First-principles data

crystal	symmetry	method	result
BaCa₂F₆	C2/m	DFT-PBE	unit cell volume (Z = 2) 289.8 Å³; volume per atom 16.10 Å³
ScWC₂	R3̄m	DFT (r2SCAN)	unit cell volume (hexagonal axes, Z = 3) 133.2 Å³
ZnS	P6₃/mmc	SevenNet-l3i5 (machine-learned potential)	unit cell volume (4 atoms) 67.19 Å³
SrCaSc₂P₂O₂	Pm	r2SCANh	unit cell volume 181.6 Å³; number of atoms in the cell 8
TlGaSeTe	Fmmm	PET-OMat-S (machine-learned potential)	unit cell volume (32 atoms) 969.8 Å³
Cs₂Zn₃Se₄	Ibam	r2SCAN+rVV10	unit cell volume (36 atoms) 1010 Å³
CrFe3Pt12	P4/mmm	DFT (r2SCAN)	unit cell volume (16 atoms) 235.2 Å³; volume per atom 14.70 Å³
chalcopyrite ZnSnAs₂	I4̄2d	optB88-vdW	unit cell volume (Z = 4) 417.6 Å³
Ba₂AlAu	Amm2	DFT (r2SCAN)	unit cell volume 284.4 Å³; number of atoms in the cell 8
Zn₄S₃Te	Cm	DFT-PBEsol	unit cell volume 339.9 Å³; number of atoms in the cell 16; volume per atom 21.24 Å³
Gd₂Si₂O₇	C2/m	PET-OMat-S (machine-learned potential)	unit cell volume (Z = 2) 303.6 Å³
Ti₉Au₂C₆Cl₄	P3̄1m	DFT (r2SCAN)	unit cell volume 299.2 Å³; number of atoms in the cell 21; volume per atom 14.25 Å³